Simulation summary

PBEsol gives RbAuH4 (I4/mcm) a cell volume of 394.3 Å³ and a number of formula units Z of 4.